Computed values

Within r2SCAN+U, an upper bound, triclinic NaTaMoO6 (P1) is found to have a stabilisation energy of the polar phase relative to the non-polar reference of 15.5 meV atom⁻¹ and a polarisation switching energy barrier Eb of 15.5 meV atom⁻¹.